First-principles data

BaTeO₃ [P2₁/m, monoclinic] by r2SCAN meta-GGA => volume of the unit cell 187.7 Å³, number of formula units Z 2